First-principles data

When cubic Ta2CrFe in Fm-3m, cubic is calculated with DFT-r2SCAN, the unit cell volume (Z = 4) is 227.8 Å³.
We ran AM05 on cubic ZrPdSi in F-43m, cubic and found that its unit cell volume is 219.3 Å³ and its number of atoms in the cell is 12.
When monoclinic K4CuAgSbBi in Cm, monoclinic is calculated with PET-OMAD-S (machine-learned potential), the unit cell volume is 527.5 Å³ and the number of atoms in the cell is 16.
When Ni2PF in R-3m is calculated with CHGNet 0.3.0 (machine-learned potential), the unit cell volume (hexagonal axes, Z = 3) is 132.3 Å³ and the volume per atom is 11.02 Å³.